At the PBEsol level, Cd2SnGeAs4 (Aem2) shows a volume of the conventional unit cell (32 atoms) of 855.0 Å³.

According to r2SCAN, Zr3GeC (Cmcm) has a volume of the conventional unit cell of 350.4 Å³, a number of atoms in the cell of 20 and a volume per atom of 17.52 Å³.

According to r2SCAN+rVV10, Rb2GeBr6 (Fm-3m) has a volume of the conventional unit cell of 1119 Å³ and a number of atoms in the cell of 36.

According to LDA, YRu3Be2 (P6/mmm) has a volume of the conventional unit cell (6 atoms) of 82.86 Å³ and a volume per atom of 13.81 Å³.

At the PBEsol level, ScNaSe2 (R3m) shows a volume of the conventional unit cell (hexagonal axes) of 299.3 Å³ and a number of formula units Z of 3.

At the vdW-DF2 level, Ag7PbP3S12 (P21/c) (remark: it relaxed far from the starting structure) shows a volume of the conventional unit cell (92 atoms) of 2287 Å³.

According to PBEsol, Ag2CuIn (P4/mmm) has a volume of the conventional unit cell of 65.73 Å³ and a number of atoms in the cell of 4.

At the PET-MAD-S 1.6+D3(BJ) (machine-learned potential) level, In2SeS (P3m1) shows a volume of the conventional unit cell (8 atoms) of 221.6 Å³ and a volume per atom of 27.70 Å³.

At the PBEsol level, MoPt2Ag (P4/mmm) shows a volume of the conventional unit cell of 61.32 Å³ and a number of atoms in the cell of 4.

According to PBEsol, Pb2HgS2Cl2 (C2/m) has a volume of the conventional unit cell of 399.2 Å³ and a number of atoms in the cell of 14.

According to PBEsol, InGaPSb (P2221) has a volume of the conventional unit cell (8 atoms) of 214.6 Å³ and a volume per atom of 26.83 Å³.

According to MACE-MPA-0 (a learned potential that was trained on PBE), at its own relaxed structure and not DFT's, ErAu2 (I4/mmm) has a volume of the conventional unit cell of 125.5 Å³, a number of atoms in the cell of 6 and a volume per atom of 20.91 Å³.

At the r2SCAN level, Na2CuRhO4 (P2/m) shows a volume of the conventional unit cell of 83.36 Å³ and a number of atoms in the cell of 8.

According to LDA, Pb4SSe2Te (R3m) has a volume of the conventional unit cell (hexagonal axes) of 675.6 Å³ and a number of atoms in the cell of 24.

According to r2SCAN, Sc5Zr3N8 (R-3m) has a volume of the conventional unit cell (hexagonal axes, 48 atoms) of 557.3 Å³.

At the r2SCAN level, MnCoP2 (Pmn21) shows a volume of the conventional unit cell (Z = 2) of 93.28 Å³.

According to r2SCAN+rVV10, AuScTe3 (Cmcm) has a volume of the conventional unit cell (Z = 4) of 618.4 Å³ and a volume per atom of 30.92 Å³.

At the r2SCAN+rVV10 level, Mn5Co (P-62m) shows a volume of the conventional unit cell (Z = 1) of 61.17 Å³ and a volume per atom of 10.19 Å³.

At the r2SCAN level, Sn3SiGe4 (P-43m) shows a volume of the conventional unit cell (8 atoms) of 213.6 Å³.

According to HSE06+D3, ZnGeO3 (P21/m) has a volume of the conventional unit cell of 122.8 Å³ and a number of atoms in the cell of 10.

According to r2SCAN+D4+SOC, RbLiZnS2 (C2/c) has a volume of the conventional unit cell of 440.9 Å³ and a number of formula units Z of 4.

According to SevenNet-l3i5 (machine-learned potential), MgMn2Te3 (P-3m1) has a volume of the conventional unit cell of 302.4 Å³ and a number of formula units Z of 2.

According to r2SCAN, Ta3SiN (Cmcm) has a volume of the conventional unit cell of 277.4 Å³, a number of formula units Z of 4 and a volume per atom of 13.87 Å³.

According to PET-OMat-S (machine-learned potential), WCrB2 (I41md) has a volume of the conventional unit cell of 152.2 Å³, a number of atoms in the cell of 16 and a volume per atom of 9.513 Å³.